DFT results

Formula & Space group & Functional & Cell volume V [Å³] & Number of atoms in the cell \\
\hline
Hg2SSe & Pmc21 & Stillinger-Weber (force field) & 212.7 & 8 \\